First-principles data

r2SCAN+U gives Ca2 Cl2 Ni1 O10 Te4 (P-1) a highest phonon frequency of 823 cm-1, a highest longitudinal phonon frequency at gamma of 823 cm-1, a mean phonon frequency of 310 cm-1, a Debye temperature of the mean phonon frequency of 594 K, a widest phonon gap of 50 cm-1 and a zero point energy of 57.6 meV/atom.
r2SCAN+rVV10 and r2SCAN predicts that Na2Mg(SO3)2·2H2O (P-1) has a strongest infrared line of 3296 cm-1, a strongest infrared line's intensity of 4516 km/mol, a total infrared intensity of 14967 km/mol and a highest polar longitudinal frequency of 3374 cm-1.
r2SCAN+rVV10 predicts that thiourea (CH4N2S) (Pnma) has an elastic constant (C11) of 17.9 GPa, an elastic constant (C12) of 3.7 GPa, an elastic constant (C13) of 10.9 GPa, an elastic constant (C22) of 30.3 GPa, an elastic constant (C23) of 3.6 GPa and an elastic constant (C33) of 29.6 GPa.
DFT-r2SCAN gives Mg1 Na2 O24 Sc4 Si8 (C2/m) a bulk modulus of 81 GPa.
SevenNet-0 (machine-learned potential) gives Ba2 Bi2 O2 Te3 (C2/m) a bulk modulus of 26 GPa.
DFT-r2SCAN gives La2 Si4 Zr3 (P21/c) an elastic constant (C44) of 59.7 GPa, an elastic constant (C55) of 61.0 GPa, an elastic constant (C66) of 76.9 GPa, an elastic constant (C15) of -6.2 GPa, an elastic constant (C25) of 0.9 GPa and an elastic constant (C35) of -1.9 GPa.
r2SCAN+U+rVV10 gives Br6 Co1 Rb4 (Cc) a volume of 36.9 Å³/atom.
r2SCAN+rVV10 gives CsInCl2 (C2/m) an energy above hull of 86 meV/atom, a cohesive energy of 3.16 eV/atom and a density of 3.74 g/cm³.
DFT-r2SCAN gives Ag2 Sr1 Zn1 (Cmcm) an electrons per atom (filled shells, Ag 4d) of 9.9, a band centre from the Fermi level (filled shells, Ag 4d) of -5.02 eV, an electrons per atom (filled shells, Zn 3d) of 10 and a band centre from the Fermi level (filled shells, Zn 3d) of -7.54 eV.
DFT-r2SCAN gives Zr6Ni20P13 (P-6) a mean Bader charge (Zr) of 1.73 e, a mean Bader charge (Ni) of -0.02 e and a mean Bader charge (P) of -0.78 e.
r2SCAN+U predicts that Ba1 Ce1 Cl6 Li1 (P-31c) has a net moment of 0.11 μB/atom.
r2SCAN shifted to the HSE06 gap gives Ba3 In4 O9 (R32) an onset of direct absorption at 1 per μm of 3.50 eV, a computed onset above band gap of 0.42 eV, an onset of direct absorption at 10 per μm of 4.25 eV, a direct absorption at 589 nm of 0.00 per μm and an efficiency of an ideal solar cell 0.5 μm thick by direct absorption of 1.3 %.